{"formula": "AsP2O7", "sg": "P1", "xc": "r2SCAN", "hole Fröhlich parameter αh": 7.49, "⟨ħω_LO⟩ [meV]": 68}
{"formula": "LaMg2H7", "sg": "P4_12_12, #92", "xc": "r2SCAN", "hole Fröhlich parameter αh": 1.61, "hole polaron stabilization energy [meV]": 209, "⟨ħω_LO⟩ [meV]": 127}